SrSiO<sub>3</sub> [P-1], (001)-oriented surface by r²SCAN+rVV10 → surface electron affinity χ from a semilocal functional 0.88 eV, surface ionisation potential from a semi-local functional 6.00 eV